First-principles data

Calculations on K2LiAlH6 in R-3m with DFT-r2SCAN yield a nearest neighbours (Al–H) of 1.75 Å, a nearest neighbours (Li–H) of 2.01 Å and a nearest neighbours (K–H) of 2.79 Å.

With DFT-r2SCAN, we obtain for K2YF5 in Pnma a nearest neighbours (Y–F) of 2.18 Å and a nearest neighbours (K–F) of 2.63 Å.

With r²SCAN+rVV10, we obtain for CePbI₆ in C2/c, #15 a nearest neighbours (Ce–I) of 3.02 Å and a nearest neighbours (Pb–I) of 3.19 Å.

Calculations on Al₂Rh in I4/mmm, #139 with DFT-r2SCAN yield a nearest neighbours (Rh–Al) of 2.61 Å.